Crystal  Space group  System  Method  Result
delafossite CuGaO2  R-3m  interstitial Cu  r²SCAN with HSE06 band edges  (+1/0) donor level above the valence band 2.38 eV; (+1/0) donor level below the conduction band 0.07 eV
intermetallic ZrNbGa$_{6}$  P4/mmm  -  r2SCAN meta-GGA  real permittivity ε′ at 633 nm 18; imaginary dielectric function ε$_{2}$(633 nm) 22